DFT results

rhombohedral B6As (R-3m)
functional: diffusion Monte Carlo on cohesion (with LDA's fixed nodes)
DMC cohesive energy: 5.82 eV per atom